Calculated properties

Pt2 Sc1 Sr1 in R$\bar{3}$m was studied in DFT (r2SCAN), where its states at the Fermi level per eV per atom of its element (Sr 4d) equals 0.36, its states at the Fermi level per eV per atom of its element (Sc 3d) equals 0.67 and its states at the Fermi level per eV per atom of its element (Pt 5d) equals 0.11.
Within DFT (r2SCAN), Ir2 Ru1 V1 in Ama2 is found to have a states at the Fermi level per eV per atom of its element (V 3d) of 0.69, a states at the Fermi level per eV per atom of its element (Ru 4d) of 0.98 and a states at the Fermi level per eV per atom of its element (Ir 5d) of 0.49.
Ca1 Ni4 Sc1 in F$\bar{4}$3m was studied in DFT (r2SCAN), where its states at the Fermi level per eV per atom of its element (Ca 3d) equals 0.29, its states at the Fermi level per eV per atom of its element (Sc 3d) equals 0.62 and its states at the Fermi level per eV per atom of its element (Ni 3d) equals 1.03.
Within DFT (r2SCAN), Ag1 La2 Si3 in Fmmm is found to have a states at the Fermi level per eV per atom of its element (La 5d) of 0.53, a states at the Fermi level per eV per atom of its element (La 4f) of 0.045, a states at the Fermi level per eV per atom of its element (Ag 4d) of 0.042 and a states at the Fermi level per eV per atom of its element (Si 3p) of 0.087.
Within DFT (r2SCAN), Mn3 Ru1 Sc2 in C2/m is found to have a states at the Fermi level per eV per atom of its element (Sc 3d) of 0.68, a states at the Fermi level per eV per atom of its element (Mn 3d) of 0.49 and a states at the Fermi level per eV per atom of its element (Ru 4d) of 0.33.
Al1 Er2 Ni2 in Immm was studied in DFT (r2SCAN), where its states at the Fermi level per eV per atom of its element (Er 5d) equals 0.49, its states at the Fermi level per eV per atom of its element (Ni 3d) equals 0.44 and its states at the Fermi level per eV per atom of its element (Al 3p) equals 0.60.
SrLaTe2 in R-3m was studied in r2SCAN+rVV10, where its states at the Fermi level per eV per atom of its element (Sr 4d) equals 0.34, its states at the Fermi level per eV per atom of its element (La 5d) equals 1.20, its states at the Fermi level per eV per atom of its element (La 4f) equals 0.19, its states at the Fermi level per eV per atom of its element (Te 5s) equals 0.003 and its states at the Fermi level per eV per atom of its element (Te 5p) equals 0.068.
Within DFT (r2SCAN), Al9 Pd4 Sc11 in Cmmm is found to have a states at the Fermi level per eV per atom of its element (Sc 3d) of 0.66, a states at the Fermi level per eV per atom of its element (Pd 4d) of 0.10 and a states at the Fermi level per eV per atom of its element (Al 3p) of 0.23.
Ge2 Ni6 Sb1 in P$\bar{6}$2m was studied in DFT (r2SCAN), where its states at the Fermi level per eV per atom of its element (Ni 3d) equals 0.32, its states at the Fermi level per eV per atom of its element (Ge 4s) equals 0.044, its states at the Fermi level per eV per atom of its element (Ge 4p) equals 0.21, its states at the Fermi level per eV per atom of its element (Sb 5s) equals 0.030 and its states at the Fermi level per eV per atom of its element (Sb 5p) equals 0.20.
Within DFT (r2SCAN), Co2 Pt1 W1 in I$\bar{4}$m2 is found to have a states at the Fermi level per eV per atom of its element (W 5d) of 0.76, a states at the Fermi level per eV per atom of its element (Co 3d) of 0.47 and a states at the Fermi level per eV per atom of its element (Pt 5d) of 0.21.
Within DFT (r2SCAN), Zn5Ga in Cmmm is found to have a states at the Fermi level per eV per atom of its element (Zn 3d) of 0.010, a states at the Fermi level per eV per atom of its element (Ga 4s) of 0.073 and a states at the Fermi level per eV per atom of its element (Ga 4p) of 0.38.
Within DFT (r2SCAN), Ca2 In6 Mg1 in P$\bar{3}$m1 is found to have a states at the Fermi level per eV per atom of its element (Ca 3d) of 0.33, a states at the Fermi level per eV per atom of its element (In 5s) of 0.058 and a states at the Fermi level per eV per atom of its element (In 5p) of 0.33.